Simulation summary

DFT-r2SCAN gives Al5NbTi6 in Cmmm a cell volume (24 atoms) of 391.0 Å³. DFT-r2SCAN gives Rb2PuO4 in I4/mmm a cell volume of 259.4 Å³ and a number of atoms in the cell of 14.